[r2SCAN] hexagonal AlNb₃B₈ (space group P6/mmm, No. 191): electric field gradient (EFG) V_zz at aluminum nuclei = 0.80 ×10²¹ V/m², Al quadrupolar asymmetry parameter η_Q = 0.00, magnitude of C_Q(Al) = 2.84 MHz, highest pure quadrupole resonance frequency of aluminum = 0.853 MHz
[r2SCAN] KAg2AsO4 (space group I-42m): electric field gradient (EFG) V_zz at potassium nuclei = -1.41 ×10²¹ V/m², K quadrupolar asymmetry parameter η_Q = 0.00, magnitude of C_Q(K) = 2.06 MHz, highest pure quadrupole resonance frequency of potassium = 1.03 MHz, electric field gradient (EFG) V_zz at silver nuclei = 12.0 ×10²¹ V/m², Ag quadrupolar asymmetry parameter η_Q = 0.00
[r²SCAN+rVV10] monoclinic BiTlCs₂Cl₆ (space group P2₁/c, No. 14): electric field gradient (EFG) V_zz at cesium nuclei = 2.53 ×10²¹ V/m², Cs quadrupolar asymmetry parameter η_Q = 0.96, magnitude of C_Q(Cs) = 0.210 MHz, highest pure quadrupole resonance frequency of cesium = 0.040 MHz, electric field gradient (EFG) V_zz at thallium nuclei = 2.86 ×10²¹ V/m², Tl quadrupolar asymmetry parameter η_Q = 0.38
[r2SCAN] hexagonal Al₃PtNiCoZr₃ (space group P-6, No. 174): electric field gradient (EFG) V_zz at zirconium nuclei = 5.03 ×10²¹ V/m², Zr quadrupolar asymmetry parameter η_Q = 0.10, magnitude of C_Q(Zr) = 21.4 MHz, highest pure quadrupole resonance frequency of zirconium = 6.41 MHz, electric field gradient (EFG) V_zz at cobalt nuclei = 8.00 ×10²¹ V/m², Co quadrupolar asymmetry parameter η_Q = 0.00
[r2SCAN] orthorhombic Cr₂TaSi₆ (space group C222, No. 21): electric field gradient (EFG) V_zz at tantalum nuclei = -10.3 ×10²¹ V/m², Ta quadrupolar asymmetry parameter η_Q = 0.67, magnitude of C_Q(Ta) = 793 MHz, highest pure quadrupole resonance frequency of tantalum = 162 MHz, electric field gradient (EFG) V_zz at chromium nuclei = -2.12 ×10²¹ V/m², Cr quadrupolar asymmetry parameter η_Q = 0.64
[r2SCAN] Sr2PdCuAs4 (space group Amm2): electric field gradient (EFG) V_zz at copper nuclei = 1.28 ×10²¹ V/m², Cu quadrupolar asymmetry parameter η_Q = 0.44, magnitude of C_Q(Cu) = 6.83 MHz, highest pure quadrupole resonance frequency of copper = 3.52 MHz
[r2SCAN] orthorhombic Be₂MgH₆ (space group Ibam, No. 72): electric field gradient (EFG) V_zz at magnesium nuclei = -0.13 ×10²¹ V/m², Mg quadrupolar asymmetry parameter η_Q = 0.07, magnitude of C_Q(Mg) = 0.627 MHz, highest pure quadrupole resonance frequency of magnesium = 0.188 MHz, electric field gradient (EFG) V_zz at beryllium nuclei = -0.22 ×10²¹ V/m², Be quadrupolar asymmetry parameter η_Q = 0.80
[r2SCAN] LiNiH3 (space group Pm-3m): electric field gradient (EFG) V_zz at lithium nuclei = 0.00 ×10²¹ V/m², electric field gradient (EFG) V_zz at nickel nuclei = 0.00 ×10²¹ V/m², electric field gradient (EFG) V_zz at hydrogen nuclei = 1.28 ×10²¹ V/m², H quadrupolar asymmetry parameter η_Q = 0.00, magnitude of C_Q(H) = 0.088 MHz, highest pure quadrupole resonance frequency of hydrogen = 0.066 MHz
[r²SCAN+rVV10] C14H14Br2N4Pb (space group P2/c): electric field gradient (EFG) V_zz at lead nuclei = 2.44 ×10²¹ V/m², Pb quadrupolar asymmetry parameter η_Q = 0.91, electric field gradient (EFG) V_zz at bromine nuclei = -9.90 ×10²¹ V/m², Br quadrupolar asymmetry parameter η_Q = 0.51, magnitude of C_Q(Br) = 73.9 MHz, highest pure quadrupole resonance frequency of bromine = 38.5 MHz
[r2SCAN] Ti2CdC (space group P63/mmc): electric field gradient (EFG) V_zz at carbon nuclei = 0.18 ×10²¹ V/m², C quadrupolar asymmetry parameter η_Q = 0.00
[r2SCAN] monoclinic Ti₂Ca₅N₆ (space group C2/c, No. 15): electric field gradient (EFG) V_zz at titanium nuclei = 6.86 ×10²¹ V/m², Ti quadrupolar asymmetry parameter η_Q = 0.21, magnitude of C_Q(Ti) = 41.0 MHz, highest pure quadrupole resonance frequency of titanium = 8.74 MHz
[r²SCAN+rVV10] RbLiHgBr4 (space group P21/m): electric field gradient (EFG) V_zz at rubidium nuclei = -1.13 ×10²¹ V/m², Rb quadrupolar asymmetry parameter η_Q = 0.30, magnitude of C_Q(Rb) = 3.65 MHz, highest pure quadrupole resonance frequency of rubidium = 1.85 MHz, electric field gradient (EFG) V_zz at lithium nuclei = -0.022 ×10²¹ V/m²
[r²SCAN+rVV10] monoclinic UBa₂Li₂Se₅ (space group C2/m, No. 12): electric field gradient (EFG) V_zz at lithium nuclei = 0.085 ×10²¹ V/m², Li quadrupolar asymmetry parameter η_Q = 0.65, magnitude of C_Q(Li) = 0.082 MHz, highest pure quadrupole resonance frequency of lithium = 0.044 MHz, electric field gradient (EFG) V_zz at barium nuclei = 6.82 ×10²¹ V/m², Ba quadrupolar asymmetry parameter η_Q = 0.34
[r2SCAN] cubic RuNi₈S₈ (space group Fm-3m, No. 225): electric field gradient (EFG) V_zz at nickel nuclei = -5.06 ×10²¹ V/m², Ni quadrupolar asymmetry parameter η_Q = 0.00, magnitude of C_Q(Ni) = 19.8 MHz, highest pure quadrupole resonance frequency of nickel = 9.91 MHz, electric field gradient (EFG) V_zz at ruthenium nuclei = 0.00 ×10²¹ V/m²
[r2SCAN] orthorhombic ScPS (space group Pnma, No. 62): electric field gradient (EFG) V_zz at sulfur nuclei = 1.77 ×10²¹ V/m², S quadrupolar asymmetry parameter η_Q = 0.63, magnitude of C_Q(S) = 2.98 MHz, highest pure quadrupole resonance frequency of sulfur = 1.59 MHz
[r2SCAN] orthorhombic Fe₂Y₇Se₂ (space group Imm2, No. 44): electric field gradient (EFG) V_zz at iron nuclei = 3.99 ×10²¹ V/m², Fe quadrupolar asymmetry parameter η_Q = 0.45
[r2SCAN] Zr2MoIr (space group P4/mmm): electric field gradient (EFG) V_zz at zirconium nuclei = 1.75 ×10²¹ V/m², Zr quadrupolar asymmetry parameter η_Q = 0.67, magnitude of C_Q(Zr) = 7.46 MHz, highest pure quadrupole resonance frequency of zirconium = 2.09 MHz, electric field gradient (EFG) V_zz at molybdenum nuclei = -5.35 ×10²¹ V/m², Mo quadrupolar asymmetry parameter η_Q = 0.00
[r2SCAN] orthorhombic NiCoMg (space group Imma, No. 74): electric field gradient (EFG) V_zz at magnesium nuclei = 0.12 ×10²¹ V/m², Mg quadrupolar asymmetry parameter η_Q = 0.48, magnitude of C_Q(Mg) = 0.584 MHz, highest pure quadrupole resonance frequency of magnesium = 0.168 MHz, electric field gradient (EFG) V_zz at cobalt nuclei = -5.03 ×10²¹ V/m², Co quadrupolar asymmetry parameter η_Q = 0.38
[r2SCAN] monoclinic AgCuCoLa₂ (space group P2₁/m, No. 11): electric field gradient (EFG) V_zz at cobalt nuclei = -4.01 ×10²¹ V/m², Co quadrupolar asymmetry parameter η_Q = 0.15, magnitude of C_Q(Co) = 40.8 MHz, highest pure quadrupole resonance frequency of cobalt = 8.72 MHz, electric field gradient (EFG) V_zz at copper nuclei = 5.33 ×10²¹ V/m², Cu quadrupolar asymmetry parameter η_Q = 0.74
[r2SCAN] tetragonal Ga₄Zn₃MgLa₂ (space group P-4m2, No. 115): electric field gradient (EFG) V_zz at lanthanum nuclei = 6.89 ×10²¹ V/m², La quadrupolar asymmetry parameter η_Q = 0.40, magnitude of C_Q(La) = 34.3 MHz, highest pure quadrupole resonance frequency of lanthanum = 7.23 MHz, electric field gradient (EFG) V_zz at magnesium nuclei = -1.00 ×10²¹ V/m², Mg quadrupolar asymmetry parameter η_Q = 0.00
[r2SCAN] tetragonal Ni₁₂MnSi₃ (space group P4/mmm, No. 123): electric field gradient (EFG) V_zz at manganese nuclei = 0.58 ×10²¹ V/m², Mn quadrupolar asymmetry parameter η_Q = 0.00, magnitude of C_Q(Mn) = 4.62 MHz, highest pure quadrupole resonance frequency of manganese = 1.38 MHz
[r2SCAN] cubic Pd₆Mg₂H (space group Fm-3m, No. 225): electric field gradient (EFG) V_zz at magnesium nuclei = 0.00 ×10²¹ V/m², electric field gradient (EFG) V_zz at palladium nuclei = -5.52 ×10²¹ V/m², Pd quadrupolar asymmetry parameter η_Q = 0.00, magnitude of C_Q(Pd) = 88.1 MHz, highest pure quadrupole resonance frequency of palladium = 26.4 MHz, electric field gradient (EFG) V_zz at hydrogen nuclei = 0.00 ×10²¹ V/m²
[r²SCAN+rVV10] triclinic C₁₀H₁₂N₂O₁₁S₂U (space group P-1, No. 2): electric field gradient (EFG) V_zz at uranium nuclei = 96.5 ×10²¹ V/m², U quadrupolar asymmetry parameter η_Q = 0.00
[r2SCAN] triclinic Ca₂C₂I (space group P-1, No. 2): electric field gradient (EFG) V_zz at iodine nuclei = 8.25 ×10²¹ V/m², I quadrupolar asymmetry parameter η_Q = 0.72, magnitude of C_Q(I) = 137 MHz, highest pure quadrupole resonance frequency of iodine = 38.0 MHz